{"compound": "TiCoGeH", "space_group": "P4/nmm", "method": "r²SCAN", "energy of formation [eV per atom]": -0.37}
{"compound": "InCl", "space_group": "Cmcm", "method": "PET-OMAD-S (machine-learned potential)", "bulk modulus [GPa]": 22}
{"compound": "InAlPSb", "space_group": "Pmm2", "system": "using the InGaPSb cell parameters", "method": "PBE+D2", "calculated smallest direct gap [eV]": 0.308}
{"compound": "Mn₂Pd₄AlSb", "space_group": "P4/mmm", "method": "r²SCAN", "density [g/cm³]": 9.12, "energy above competing phases [meV/atom]": 39, "cohesive energy [eV/atom]": 4.21, "states at Fermi level [per eV per atom]": 0.34}
{"compound": "ScRh2Al", "space_group": "P63/mmc", "method": "r²SCAN", "density [g/cm³]": 7.11, "energy above competing phases [meV/atom]": 292, "cohesive energy [eV/atom]": 5.49, "states at Fermi level [per eV per atom]": 0.75}
{"compound": "LiBeP", "space_group": "R-3m", "method": "r2SCAN+rVV10", "net moment [μB per atom]": 0.00}
{"compound": "zincblende cadmium telluride", "system": "ε_biax = +0.5% in the (001) plane", "method": "PET-MAD-S 1.6+D3(BJ) (machine-learned potential)", "energy relative to the unstrained cell [meV/atom]": 0.133, "mean in-plane stress, positive in tension [GPa]": 0.130}
{"compound": "Ta₃V₂Rh₅B₅", "space_group": "Pmmn", "method": "GGA-PBE", "energy of formation [eV per atom]": -0.51}
{"compound": "Cs₂RbCoF₆", "space_group": "Fm-3m", "method": "r²SCAN", "density [g/cm³]": 4.71, "energy above competing phases [meV/atom]": -30, "cohesive energy [eV/atom]": 3.98}
{"compound": "NiAs-type SnCu", "space_group": "P6₃/mmc", "method": "r²SCAN", "resistivity from phonons at 300 K (in the basal plane) [μΩ cm]": 5.458, "resistivity from phonons at 300 K (along c) [μΩ cm]": 7.273, "electron-phonon coupling constant λ": 0.349, "electrons' mean free path at 300 K [nm]": 16.11}
{"compound": "Li2CoO3", "space_group": "Fddd", "method": "HSE06", "largest atomic moment [μB]": 0.92, "magnetisation [T]": 0.12, "lead of parallel spins over the best other order [meV per magnetic atom]": -3}
{"compound": "sodium peroxide", "space_group": "Fddd", "method": "r²SCAN", "density [g/cm³]": 2.83, "cohesive energy [eV/atom]": 3.04, "experiment": "Na2O2 (P-62m): density = 2.61 g/cm³"}
{"compound": "PbVOF₅", "space_group": "I4", "method": "GGA-PBE", "calculated band gap [eV]": 2.40}
{"compound": "bismuth telluroiodide", "space_group": "Pnma", "method": "r2SCAN+D3", "volume [Å³ per atom]": 37.3}
{"compound": "YAsTe", "space_group": "P4/nmm", "method": "r2SCAN+rVV10", "density [g/cm³]": 6.46, "energy above competing phases [meV/atom]": 48, "cohesive energy [eV/atom]": 4.63, "states at Fermi level [per eV per atom]": 0.32}
{"compound": "K₂AuBi", "space_group": "P6₃/mmc", "method": "r2SCAN+rVV10", "density [g/cm³]": 6.15, "energy above competing phases [meV/atom]": 84, "cohesive energy [eV/atom]": 2.45, "states at Fermi level [per eV per atom]": 0.05}